{"formula": "TlC4N3", "sg": "R-3c", "xc": "r2SCAN+rVV10", "ρ [g/cm³]": 3.92, "decomposition energy (negative if stable) [meV per atom]": 395, "cohesive energy Ec [eV per atom]": 5.57}
{"formula": "CrMnK2O4", "sg": "Pc", "xc": "r2SCAN+U", "ρ [g/cm³]": 3.17}
{"formula": "Sc2RhIr4AlB2", "sg": "Cmmm", "xc": "r2SCAN", "computed band gap [eV]": 0.0}
{"formula": "cristobalite-type BPO4", "sg": "I-4", "expt.": "density 2.81 g/cm³", "xc": "r2SCAN", "ρ [g/cm³]": 2.79, "decomposition energy (negative if stable) [meV per atom]": -185, "cohesive energy Ec [eV per atom]": 5.97}
{"formula": "Ba2BC2N2(CN)", "sg": "Cm", "xc": "r2SCAN", "V/N [Å3/atom]": 18}
{"formula": "Sn2AgLi2", "sg": "I4_1/amd", "xc": "r2SCAN", "ρ [g/cm³]": 5.67, "decomposition energy (negative if stable) [meV per atom]": -27, "cohesive energy Ec [eV per atom]": 2.83, "electronic density of states at the Fermi level N(EF) [per eV per atom]": 0.22}
{"formula": "wurtzite copper(I) iodide", "xc": "PBE", "wavenumber of the lowest-lying optical phonon at the Brillouin zone centre (negative if imaginary) [1/cm]": 41.31}
{"formula": "CuKP2S6", "sg": "P1", "xc": "r2SCAN+rVV10", "ρ [g/cm³]": 2.75, "decomposition energy (negative if stable) [meV per atom]": 5, "cohesive energy Ec [eV per atom]": 3.61}
{"formula": "PbIrRbH6", "sg": "F-43m", "xc": "the Bethe-Salpeter equation (on r2SCAN's bands)", "BSE-calculated electron–hole binding energy of the lowest-lying spin-singlet exciton [eV]": 0.271, "offset above S1 of the lowest singlet exciton that is not optically dark [meV]": 0.000, "singlet–triplet exchange splitting of the lowest exciton [meV]": 87.2}
{"formula": "LiBeH6B", "sg": "P1", "xc": "PBE", "formation energy from the elements [eV per atom]": -0.2}
{"formula": "K2PdCl6", "sg": "P4/mnc", "xc": "PBE", "ρ [g/cm³]": 2.64, "decomposition energy (negative if stable) [meV per atom]": -93, "cohesive energy Ec [eV per atom]": 2.76}
{"formula": "Bi2Sb2SeTe5", "sg": "P2/m", "case": "sheet, 1 layer", "xc": "PET-OMat-S+D3(BJ) (machine-learned potential)", "cleavage energy [J/m^2]": 0.4}
{"formula": "GeSiS4", "sg": "I-4", "xc": "PBE0@PBE", "computed band gap [eV]": 4.1}
{"formula": "C15 Ir2Ca", "sg": "Fd-3m", "xc": "PET-OMat-S (machine-learned potential)", "V/N [Å3/atom]": 18}
{"formula": "BeCo2Ta", "sg": "Fm-3m", "xc": "PBE", "ρ [g/cm³]": 10.77, "decomposition energy (negative if stable) [meV per atom]": 15, "cohesive energy Ec [eV per atom]": 5.74, "electronic density of states at the Fermi level N(EF) [per eV per atom]": 0.45}
{"formula": "MoAg", "sg": "Cmme", "xc": "EAM (force field)", "wavenumber of the lowest-lying optical phonon at the Brillouin zone centre (negative if imaginary) [1/cm]": 29.55}
{"formula": "GaZnIr", "sg": "Fdd2", "xc": "r2SCAN", "ρ [g/cm³]": 13.01, "cohesive energy Ec [eV per atom]": 4.21, "electronic density of states at the Fermi level N(EF) [per eV per atom]": 0.09}
{"formula": "magnesium thioaluminate", "sg": "R-3m", "xc": "r2SCAN+rVV10", "total magnetic moment per atom [μ_B/atom]": 0.0}
{"formula": "Zn3Cu2F12", "sg": "R-3", "xc": "r2SCAN", "total magnetic moment per atom [μ_B/atom]": 0.0}
{"formula": "Zn2SeTe", "sg": "R3m", "xc": "PBEsol", "wavenumber of the lowest-lying optical phonon at the Brillouin zone centre (negative if imaginary) [1/cm]": 45.25}
{"formula": "Na3OCl", "sg": "Pm-3m", "case": "+2% (111) biaxial strain, out-of-plane dimension fixed", "xc": "HSE06@PBE", "computed min. direct gap [eV]": 3.520}
{"formula": "CuMo", "sg": "P4/nmm", "xc": "PBE", "formation energy from the elements [eV per atom]": 0.2}
{"formula": "AlGePo", "sg": "R-3m", "xc": "r2SCAN+rVV10", "conduction-band density of states effective mass [m₀]": 0.06, "electron effective mass in the lightest direction [m₀]": 0.06, "heaviest principal electron mass [m₀]": 0.13, "vertical energy gap from the conduction band edge to the next band up [eV]": 0.96, "m*_DOS,h [m₀]": 0.38, "smallest principal effective mass of holes [m₀]": 0.09}
{"formula": "YGaBN3", "sg": "P3m1", "xc": "PBE", "remark": "doubtful: it includes the strain energy of another functional's geometry", "formation energy from the elements [eV per atom]": -0.3}
{"formula": "NiCo2Fe2", "sg": "R3m", "xc": "EAM (force field)", "wavenumber of the lowest-lying optical phonon at the Brillouin zone centre (negative if imaginary) [1/cm]": 67.13}
{"formula": "LiNbO3-type magnesium titanate", "sg": "R3c", "case": "temperature: 600", "xc": "Boltzmann equation in PET-MAD, on a structure that the potential relaxed and DFT didn't", "relative coherence contribution to the lattice thermal conductivity at 600 K (BTE, machine-learned potential) [%]": 14, "four-phonon scattering rate normalized to the total rate for heat-carrying phonons at 600 K (BTE with MLP force constants) [%]": 8, "mean free path above which phonons carry half of the heat at 600 K (Boltzmann transport, machine-learned potential) [nm]": 9.9}
{"formula": "Y2Cd17", "sg": "R-3m", "case": "no spin", "xc": "r2SCAN", "ρ [g/cm³]": 8.24, "cohesive energy Ec [eV per atom]": 1.53, "electronic density of states at the Fermi level N(EF) [per eV per atom]": 0.283}
{"formula": "Ag2CuCo", "sg": "Fm-3m", "xc": "PET-OMat-S (machine-learned potential)", "remark": "without LO-TO splitting", "highest optical phonon frequency at Γ [1/cm]": 192}
{"formula": "In2TeSe", "sg": "P3m1", "case": "sheet, 1 layer", "xc": "r2SCAN+D3(BJ)", "mean distance to the closest neighbouring atom [angstrom]": 2.742, "geometric thickness (center to center of the outermost atoms) [angstrom]": 5.434, "cell length a [angstrom]": 4.167}
{"formula": "1T-chromium ditelluride", "xc": "LDA", "electronic DOS in a window of about ±0.2 eV centered on the Fermi energy [states/eV per atom]": 0.545, "Fermi velocity averaged over the Fermi surface [10⁵ m/s]": 4.745, "electron spin polarization in an energy window around EF [%]": 55.78, "largest atomic spin magnetic moment [Bohr magnetons]": 2.530}
{"formula": "Pb3La5", "sg": "P6_3/mcm", "case": "spin-unpolarized", "xc": "PBE", "V/N [Å3/atom]": 36}
{"formula": "BiTlCs2Sb2", "sg": "Pmn2_1", "xc": "r2SCAN+rVV10", "total magnetic moment per atom [μ_B/atom]": 0.0}